- hexagonal Hf4CuInC2 (space group P-6m2, No. 187): r2SCAN energy above the convex hull 105 meV per atom, cohesive energy 6.51 eV atom⁻¹, density of states at the Fermi energy 0.57 per eV per atom, Sommerfeld parameter γ from the bare DOS at E_F 10.72 mJ/(mol K²), density 11.56 g/cm³, formation energy with SOC -0.645 eV atom⁻¹
- V2Co2Ni5 (space group P-1): r2SCAN energy above the convex hull 102 meV per atom, cohesive energy 4.75 eV atom⁻¹, density of states at the Fermi energy 0.95 per eV per atom, Sommerfeld parameter γ from the bare DOS at E_F 20.25 mJ/(mol K²), density 8.62 g/cm³
- CaAs2 (space group P21/m): r2SCAN energy above the convex hull 19 meV per atom, cohesive energy 3.47 eV atom⁻¹, density of states at the Fermi energy 0.008 per eV per atom, Sommerfeld parameter γ from the bare DOS at E_F 0.06 mJ/(mol K²), density 4.55 g/cm³
- Ni3In7 with Fe on 3 of 6 Ni sites: r2SCAN (remark: it fails the test of stability) volume change vs. the unreacted elements -7.05 %, heat of formation (ΔH_form) -0.0162 eV/atom, decomposition energy (compound minus competing phases) 0.0751 eV/atom
- tetragonal Sr2Pt4Ge3Bi (space group P-4m2, No. 115): r2SCAN energy above the convex hull 57 meV per atom, cohesive energy 4.77 eV atom⁻¹, density of states at the Fermi energy 0.45 per eV per atom, Sommerfeld parameter γ from the bare DOS at E_F 10.5 mJ/(mol K²), density 10.86 g/cm³, formation energy with SOC -0.709 eV atom⁻¹
- tetragonal Sc2FeGa8 (space group P4/mmm, No. 123): r2SCAN energy above the convex hull 3 meV per atom, cohesive energy 3.63 eV atom⁻¹, density of states at the Fermi energy 0.30 per eV per atom, Sommerfeld parameter γ from the bare DOS at E_F 7.8 mJ/(mol K²), density 6.48 g/cm³
- tetragonal Co3Si (space group I4/mcm, No. 140): PBEsol+DMFT Sommerfeld parameter γ 19.384 mJ/(mol K²)
- orthorhombic PdAg5Zn6 (space group Immm, No. 71): r2SCAN energy above the convex hull 26 meV per atom, cohesive energy 2.40 eV atom⁻¹, density of states at the Fermi energy 0.25 per eV per atom, Sommerfeld parameter γ from the bare DOS at E_F 7.2 mJ/(mol K²), density 9.42 g/cm³
- CuGa3As2Te2 (space group P-4m2): r2SCAN, harmonic upper bound over lower bound of the lowest forbidden phonon frequency range (DFT-r2SCAN, 1 if there is none) 1, r2SCAN zero-point vibrational energy 28.9 meV per atom, r2SCAN phonon entropy S_ph(298 K) 292.0 J/(mol K)
- B-type Dy2O3: r2SCAN vibrational entropy S_vib at T = 50 K 10.5 J/(mol K), vibrational entropy S_vib at T = 100 K 33.5 J/(mol K), vibrational entropy S_vib at T = 200 K 79.5 J/(mol K), vibrational entropy S_vib at T = 298 K 116.5 J/(mol K), vibrational entropy S_vib at T = 600 K 194.5 J/(mol K), vibrational entropy S_vib at T = 1000 K 256.0 J/(mol K); vs measured: Dy2O3 (Ia-3): standard entropy 149.89 J/(mol K) (298 K)
- ScNiSn (space group P-62m), (10-10) surface, 6.2 Å film: PBEsol+DMFT Sommerfeld parameter γ 6.789 mJ/(mol K²)
- orthorhombic Ag3Ga5 (space group Pmm2, No. 25): r2SCAN energy above the convex hull 97 meV per atom, cohesive energy 2.76 eV atom⁻¹, density of states at the Fermi energy 0.31 per eV per atom, Sommerfeld parameter γ from the bare DOS at E_F 5.92 mJ/(mol K²), density 8.06 g/cm³
- orthorhombic Ir5In3 (space group Cmmm, No. 65): r2SCAN energy above the convex hull 175 meV per atom, cohesive energy 5.34 eV atom⁻¹, density of states at the Fermi energy 0.66 per eV per atom, Sommerfeld parameter γ from the bare DOS at E_F 12.48 mJ/(mol K²), density 16.8 g/cm³, formation energy with SOC 0.029 eV atom⁻¹
- orthorhombic Ti2HfSn (space group Cmcm, No. 63): PBEsol+DMFT Sommerfeld parameter γ 7.468 mJ/(mol K²)
- Th2Au3Ga (space group Pmm2): r2SCAN energy above the convex hull 9 meV per atom, cohesive energy 4.93 eV atom⁻¹, density of states at the Fermi energy 0.58 per eV per atom, Sommerfeld parameter γ from the bare DOS at E_F 8.28 mJ/(mol K²), density 13.73 g/cm³, formation energy with SOC -0.803 eV atom⁻¹
- NiLi7 (space group Fm-3m): PBEsol+DMFT Sommerfeld parameter γ 9.800 mJ/(mol K²)
- monoclinic GeIrTe (space group P21/c, No. 14): r2SCAN C_V at 50 K 19.2 J/(mol K), C_V at 100 K 47.1 J/(mol K), C_V at 200 K 65.7 J/(mol K), C_V at 298 K 70.5 J/(mol K), C_V at 600 K 73.8 J/(mol K), C_V at 1000 K 74.4 J/(mol K)
- YNiGa3Al (space group Cmcm): r2SCAN energy above the convex hull 70 meV per atom, cohesive energy 4.04 eV atom⁻¹, density of states at the Fermi energy 0.31 per eV per atom, Sommerfeld parameter γ from the bare DOS at E_F 4.44 mJ/(mol K²), density 6.34 g/cm³
- rhombohedral CoPtF6 (space group R-3, No. 148): r2SCAN+U vibrational entropy S_vib at T = 50 K 14.4 J/(mol K), vibrational entropy S_vib at T = 100 K 50.4 J/(mol K), vibrational entropy S_vib at T = 200 K 124.0 J/(mol K), vibrational entropy S_vib at T = 298 K 183.2 J/(mol K), vibrational entropy S_vib at T = 600 K 308.0 J/(mol K), vibrational entropy S_vib at T = 1000 K 406.4 J/(mol K)
- monoclinic CuSeS (space group P2/m, No. 10): r2SCAN energy above the convex hull 56 meV per atom, cohesive energy 3.26 eV atom⁻¹, density of states at the Fermi energy 0.45 per eV per atom, Sommerfeld parameter γ from the bare DOS at E_F 3.18 mJ/(mol K²), density 5.34 g/cm³
- orthorhombic LaNi2Zn (space group Pmmn, No. 59): r2SCAN energy above the convex hull 21 meV per atom, cohesive energy 4.01 eV atom⁻¹, density of states at the Fermi energy 0.47 per eV per atom, Sommerfeld parameter γ from the bare DOS at E_F 4.40 mJ/(mol K²), density 7.43 g/cm³
- LiHSeO3 (space group P212121): r2SCAN C_V at 50 K 22.8 J/(mol K), C_V at 100 K 43.8 J/(mol K), C_V at 200 K 76.2 J/(mol K), C_V at 298 K 96.6 J/(mol K), C_V at 600 K 124.2 J/(mol K), C_V at 1000 K 136.2 J/(mol K)
- orthorhombic Rh2Sb (space group Pnma, No. 62), (100)-oriented surface, 5.7 Å slab: PBEsol+DMFT Sommerfeld parameter γ 9.165 mJ/(mol K²)
- rhombohedral SrPd2Sn (space group R-3m, No. 166): r2SCAN energy above the convex hull 11 meV per atom, cohesive energy 4.05 eV atom⁻¹, density of states at the Fermi energy 0.50 per eV per atom, Sommerfeld parameter γ from the bare DOS at E_F 4.76 mJ/(mol K²), density 7.24 g/cm³, formation energy with SOC -0.730 eV atom⁻¹
- tetragonal Zr4ZnP (space group P4/mcc, No. 124): r2SCAN energy above the convex hull 53 meV per atom, cohesive energy 5.29 eV atom⁻¹, density of states at the Fermi energy 0.76 per eV per atom, Sommerfeld parameter γ from the bare DOS at E_F 10.68 mJ/(mol K²), density 6.63 g/cm³
- L12 TiCo3 (space group Pm-3m), -3.6% biaxial strain in the (111) plane, other dimensions held: PBEsol+DMFT Sommerfeld parameter γ 19.772 mJ/(mol K²)
- trigonal YZn2P2 (space group P-3m1, No. 164): r2SCAN energy above the convex hull 105 meV per atom, cohesive energy 3.56 eV atom⁻¹, density of states at the Fermi energy 0.30 per eV per atom, Sommerfeld parameter γ from the bare DOS at E_F 3.55 mJ/(mol K²), density 5.06 g/cm³
- tetragonal ordered Hf0.75Ti0.25Zn3 (space group P4/mmm, No. 123): r2SCAN energy above the convex hull 28 meV per atom, cohesive energy 2.80 eV atom⁻¹, density of states at the Fermi energy 0.56 per eV per atom, Sommerfeld parameter γ from the bare DOS at E_F 5.24 mJ/(mol K²), density 9.07 g/cm³, formation energy with SOC -0.215 eV atom⁻¹
- tetragonal Zr3Mn2Ni (space group P4/mmm, No. 123): r2SCAN energy above the convex hull 109 meV per atom, cohesive energy 4.83 eV atom⁻¹, density of states at the Fermi energy 0.61 per eV per atom, Sommerfeld parameter γ from the bare DOS at E_F 8.58 mJ/(mol K²), density 6.80 g/cm³
- tetragonal Cu2MgAlS4 (space group I-42m, No. 121): r2SCAN energy above the convex hull 40 meV per atom, cohesive energy 4.06 eV atom⁻¹, density of states at the Fermi energy 0.47 per eV per atom, Sommerfeld parameter γ from the bare DOS at E_F 8.88 mJ/(mol K²), density 3.30 g/cm³
- tetragonal LaCoSnN (space group P4/nmm, No. 129): PBEsol+DMFT Sommerfeld parameter γ 13.788 mJ/(mol K²)
- tetragonal Li4Sn (space group I4/m, No. 87): r2SCAN+rVV10, harmonic upper bound over lower bound of the lowest forbidden phonon frequency range (DFT-r2SCAN, 1 if there is none) 1.22, r2SCAN zero-point vibrational energy 45.2 meV per atom, r2SCAN phonon entropy S_ph(298 K) 133.0 J/(mol K)